At the DFT (r2SCAN) level, LuSc₆Se₈ [Fm3̄m] shows a total magnetic moment per atom of 0.0 μB per atom.
According to SOGGA, Fe₂Rh₅Si [Pbam] has a total magnetic moment per atom of 1.1 μB per atom.
At the hybrid DFT (HSE06) level, Li₂NiBr₅ [Cm] (+1.6% biaxial strain in the (010) plane) shows a total magnetic moment per atom of 0.0 μB per atom.
According to DFT (r2SCAN), Mg3Rh4Al [Im-3m] has a total magnetic moment per atom of 0.0 μB per atom.
According to r²SCAN+rVV10, Cs₄Ce₃YSe₈ [R3̄m] has a total magnetic moment per atom of 0.1 μB per atom.
According to hybrid DFT (HSE06), Cd₃BeTe₄ [I4̄2m] has a total magnetic moment per atom of 0.0 μB per atom.
According to MS1, MnAu₆Zn [C2/m] has a total magnetic moment per atom of 0.5 μB per atom.
According to DFT (r2SCAN), Be₂Ga₂O₅ [Ima2] has a total magnetic moment per atom of 0.0 μB per atom.